DFT results

Q: What does DFT-r2SCAN give for intermetallic TiPt₃Cu₂ (Cmmm, no. 65)?
A: The 44 component of the elastic stiffness tensor in Voigt notation is 113 GPa, the 55 component of the elastic stiffness tensor in Voigt notation is 109 GPa and the 66 component of the elastic stiffness tensor in Voigt notation is 115 GPa.

Task: estimate the DFT-r2SCAN result for intermetallic Hf₂MoAl₃ (R3̄m, no. 166).
Answer: 11 component of the elastic stiffness tensor in Voigt notation 268 GPa, 12 component of the elastic stiffness tensor in Voigt notation 79.4 GPa, 13 component of the elastic stiffness tensor in Voigt notation 88.2 GPa, 33 component of the elastic stiffness tensor in Voigt notation 280 GPa, 44 component of the elastic stiffness tensor in Voigt notation 113 GPa and 14 component of the elastic stiffness tensor in Voigt notation 14.7 GPa

Q: What does DFT-r2SCAN give for intermetallic Pd₄Cu₃ (C2/m, no. 12) (remark: elastically unstable)?
A: The 44 component of the elastic stiffness tensor in Voigt notation is -27.3 GPa, the 55 component of the elastic stiffness tensor in Voigt notation is 59.2 GPa, the 66 component of the elastic stiffness tensor in Voigt notation is 15.4 GPa, the 15 component of the elastic stiffness tensor in Voigt notation is 12.6 GPa, the 25 component of the elastic stiffness tensor in Voigt notation is -5.6 GPa and the 35 component of the elastic stiffness tensor in Voigt notation is -9.7 GPa.

Task: estimate the r2SCAN+rVV10 result for MnGeSe₃ (R3̄, no. 148).
Answer: 15 component of the elastic stiffness tensor in Voigt notation 0.9 GPa

Q: What does DFT-r2SCAN give for SrCoC (strontium cobalt carbide) (P2₁/c, no. 14)?
A: The 46 component of the elastic stiffness tensor in Voigt notation is -23.2 GPa.

Q: What does DFT-r2SCAN give for Cu₆TaNbSe₈ (copper tantalum niobium selenide) (F4̄3m, no. 216)?
A: The 11 component of the elastic stiffness tensor in Voigt notation is 81.3 GPa, the 12 component of the elastic stiffness tensor in Voigt notation is 16.4 GPa and the 44 component of the elastic stiffness tensor in Voigt notation is 20.5 GPa.

Q: What does r2SCAN+U give for Sm₂Mo₂O₇ (samarium molybdenum oxide) (I4₁/a, no. 88)?
A: The 11 component of the elastic stiffness tensor in Voigt notation is 311 GPa, the 12 component of the elastic stiffness tensor in Voigt notation is 141 GPa, the 13 component of the elastic stiffness tensor in Voigt notation is 134 GPa, the 33 component of the elastic stiffness tensor in Voigt notation is 309 GPa, the 44 component of the elastic stiffness tensor in Voigt notation is 89.1 GPa and the 66 component of the elastic stiffness tensor in Voigt notation is 93.1 GPa.

Task: estimate the DFT-r2SCAN result for D019 MoCo3 (P63/mmc).
Answer: 11 component of the elastic stiffness tensor in Voigt notation 410 GPa, 12 component of the elastic stiffness tensor in Voigt notation 174 GPa, 13 component of the elastic stiffness tensor in Voigt notation 118 GPa, 33 component of the elastic stiffness tensor in Voigt notation 435 GPa and 44 component of the elastic stiffness tensor in Voigt notation 106 GPa

Q: What does DFT-r2SCAN give for CsLi₂(SH)₃ (P2₁/m, no. 11)?
A: The 46 component of the elastic stiffness tensor in Voigt notation is 2.6 GPa.

Q: What does DFT-r2SCAN give for YSc4Ir5 (P4/mmm)?
A: The 11 component of the elastic stiffness tensor in Voigt notation is 260 GPa, the 12 component of the elastic stiffness tensor in Voigt notation is 99.9 GPa, the 13 component of the elastic stiffness tensor in Voigt notation is 147 GPa, the 33 component of the elastic stiffness tensor in Voigt notation is 234 GPa, the 44 component of the elastic stiffness tensor in Voigt notation is 79.2 GPa and the 66 component of the elastic stiffness tensor in Voigt notation is 77.2 GPa.

Q: What does DFT-r2SCAN give for YP7 (P21/c)?
A: The 44 component of the elastic stiffness tensor in Voigt notation is 42.9 GPa, the 55 component of the elastic stiffness tensor in Voigt notation is 55.0 GPa, the 66 component of the elastic stiffness tensor in Voigt notation is 44.3 GPa, the 15 component of the elastic stiffness tensor in Voigt notation is 8.2 GPa, the 25 component of the elastic stiffness tensor in Voigt notation is -10.0 GPa and the 35 component of the elastic stiffness tensor in Voigt notation is 3.6 GPa.

Task: estimate the DFT-r2SCAN result for RhPSe (P2₁3, no. 198).
Answer: 11 component of the elastic stiffness tensor in Voigt notation 346 GPa, 12 component of the elastic stiffness tensor in Voigt notation 65.5 GPa and 44 component of the elastic stiffness tensor in Voigt notation 85.6 GPa

Task: estimate the DFT-r2SCAN result for La₃Zn₄Ge₂ (lanthanum zinc germanide) (C2/m, no. 12).
Answer: 44 component of the elastic stiffness tensor in Voigt notation 49.9 GPa, 55 component of the elastic stiffness tensor in Voigt notation 27.4 GPa, 66 component of the elastic stiffness tensor in Voigt notation 56.2 GPa, 15 component of the elastic stiffness tensor in Voigt notation -12.9 GPa, 25 component of the elastic stiffness tensor in Voigt notation 6.1 GPa and 35 component of the elastic stiffness tensor in Voigt notation -10.9 GPa

Task: estimate the DFT-r2SCAN result for intermetallic MnRhPtZn (F4̄3m, no. 216).
Answer: 11 component of the elastic stiffness tensor in Voigt notation 233 GPa, 12 component of the elastic stiffness tensor in Voigt notation 165 GPa and 44 component of the elastic stiffness tensor in Voigt notation 112 GPa

Task: estimate the DFT-r2SCAN result for Ca₃Cu₂Zn₂Si₄ (calcium copper zinc silicide) (Immm, no. 71).
Answer: 44 component of the elastic stiffness tensor in Voigt notation 44.0 GPa, 55 component of the elastic stiffness tensor in Voigt notation 61.1 GPa and 66 component of the elastic stiffness tensor in Voigt notation 41.1 GPa

Task: estimate the DFT-r2SCAN result for Sr2Rh4SnGe3 (P-4m2).
Answer: 11 component of the elastic stiffness tensor in Voigt notation 155 GPa, 12 component of the elastic stiffness tensor in Voigt notation 92.1 GPa, 13 component of the elastic stiffness tensor in Voigt notation 94.4 GPa, 33 component of the elastic stiffness tensor in Voigt notation 147 GPa, 44 component of the elastic stiffness tensor in Voigt notation 46.3 GPa and 66 component of the elastic stiffness tensor in Voigt notation 50.4 GPa

Task: estimate the r2SCAN+rVV10 result for Ag₂PSe₅ (P1, no. 1).
Answer: 24 component of the elastic stiffness tensor in Voigt notation 0.1 GPa, 25 component of the elastic stiffness tensor in Voigt notation -2.2 GPa, 26 component of the elastic stiffness tensor in Voigt notation -6.2 GPa, 34 component of the elastic stiffness tensor in Voigt notation 0.4 GPa, 35 component of the elastic stiffness tensor in Voigt notation -4.8 GPa and 36 component of the elastic stiffness tensor in Voigt notation -0.9 GPa

Q: What does DFT-r2SCAN give for CaMoON2 (P1)?
A: The 45 component of the elastic stiffness tensor in Voigt notation is 4.9 GPa, the 46 component of the elastic stiffness tensor in Voigt notation is -3.4 GPa and the 56 component of the elastic stiffness tensor in Voigt notation is -14.8 GPa.

Task: estimate the DFT-r2SCAN result for YPd5P2 (Immm).
Answer: 11 component of the elastic stiffness tensor in Voigt notation 184 GPa, 12 component of the elastic stiffness tensor in Voigt notation 96.9 GPa, 13 component of the elastic stiffness tensor in Voigt notation 115 GPa, 22 component of the elastic stiffness tensor in Voigt notation 303 GPa, 23 component of the elastic stiffness tensor in Voigt notation 129 GPa and 33 component of the elastic stiffness tensor in Voigt notation 212 GPa

Task: estimate the r2SCAN+rVV10 result for Sn₂P₂Se₆ (Pc, no. 7).
Answer: 46 component of the elastic stiffness tensor in Voigt notation -1.2 GPa

Task: estimate the DFT-r2SCAN result for SrCaAg6 (Pmm2).
Answer: 11 component of the elastic stiffness tensor in Voigt notation 104 GPa, 12 component of the elastic stiffness tensor in Voigt notation 41.1 GPa, 13 component of the elastic stiffness tensor in Voigt notation 33.9 GPa, 22 component of the elastic stiffness tensor in Voigt notation 40.5 GPa, 23 component of the elastic stiffness tensor in Voigt notation 29.9 GPa and 33 component of the elastic stiffness tensor in Voigt notation 44.0 GPa

Task: estimate the r2SCAN+U+rVV10 result for Ge₂VF₈ (P1̄, no. 2).
Answer: 24 component of the elastic stiffness tensor in Voigt notation 2.3 GPa, 25 component of the elastic stiffness tensor in Voigt notation 2.6 GPa, 26 component of the elastic stiffness tensor in Voigt notation -6.9 GPa, 34 component of the elastic stiffness tensor in Voigt notation -3.6 GPa, 35 component of the elastic stiffness tensor in Voigt notation 4.0 GPa and 36 component of the elastic stiffness tensor in Voigt notation -4.3 GPa

Q: What does DFT-r2SCAN give for CaZnF4 (Cmc21)?
A: The 44 component of the elastic stiffness tensor in Voigt notation is 28.5 GPa, the 55 component of the elastic stiffness tensor in Voigt notation is 35.5 GPa and the 66 component of the elastic stiffness tensor in Voigt notation is 9.6 GPa.

Q: What does DFT-r2SCAN give for intermetallic Mg₈Au₂In₃ (Cmmm, no. 65)?
A: The 11 component of the elastic stiffness tensor in Voigt notation is 82.1 GPa, the 12 component of the elastic stiffness tensor in Voigt notation is 41.9 GPa, the 13 component of the elastic stiffness tensor in Voigt notation is 35.7 GPa, the 22 component of the elastic stiffness tensor in Voigt notation is 59.3 GPa, the 23 component of the elastic stiffness tensor in Voigt notation is 37.5 GPa and the 33 component of the elastic stiffness tensor in Voigt notation is 72.5 GPa.

Q: What does DFT-r2SCAN give for YScPdGa (Amm2)?
A: The 11 component of the elastic stiffness tensor in Voigt notation is 133 GPa, the 12 component of the elastic stiffness tensor in Voigt notation is 70.2 GPa, the 13 component of the elastic stiffness tensor in Voigt notation is 60.8 GPa, the 22 component of the elastic stiffness tensor in Voigt notation is 108 GPa, the 23 component of the elastic stiffness tensor in Voigt notation is 48.5 GPa and the 33 component of the elastic stiffness tensor in Voigt notation is 143 GPa.

Task: estimate the DFT-r2SCAN result for SrCu₃P₂ (strontium copper phosphide) (C2/m, no. 12).
Answer: 11 component of the elastic stiffness tensor in Voigt notation 144 GPa, 12 component of the elastic stiffness tensor in Voigt notation 50.6 GPa, 22 component of the elastic stiffness tensor in Voigt notation 168 GPa and 23 component of the elastic stiffness tensor in Voigt notation 43.2 GPa

Q: What does r2SCAN+U give for orthorhombic TmVO₃?
A: The 44 component of the elastic stiffness tensor in Voigt notation is 72.8 GPa, the 55 component of the elastic stiffness tensor in Voigt notation is 82.6 GPa and the 66 component of the elastic stiffness tensor in Voigt notation is 116 GPa.

Task: estimate the DFT-r2SCAN result for Tl₄UO₅ (thallium uranium oxide) (I4/m, no. 87).
Answer: 16 component of the elastic stiffness tensor in Voigt notation -0.7 GPa

Q: What does DFT-r2SCAN give for Pd₈Ge₂P (C2/m, no. 12)?
A: The 46 component of the elastic stiffness tensor in Voigt notation is 16.1 GPa.

Q: What does DFT-r2SCAN give for La₂PdAgAs₂O₂ (P4̄m2, no. 115)?
A: The 11 component of the elastic stiffness tensor in Voigt notation is 154 GPa, the 12 component of the elastic stiffness tensor in Voigt notation is 63.7 GPa, the 13 component of the elastic stiffness tensor in Voigt notation is 64.3 GPa, the 33 component of the elastic stiffness tensor in Voigt notation is 90.5 GPa, the 44 component of the elastic stiffness tensor in Voigt notation is 34.7 GPa and the 66 component of the elastic stiffness tensor in Voigt notation is 49.4 GPa.

Task: estimate the DFT-r2SCAN result for Fe4Co3 (C2/m).
Answer: 46 component of the elastic stiffness tensor in Voigt notation -1.3 GPa

Task: estimate the DFT-r2SCAN result for MgV₂O₆ (magnesium vanadium oxide) (C2/m, no. 12).
Answer: 46 component of the elastic stiffness tensor in Voigt notation 3.5 GPa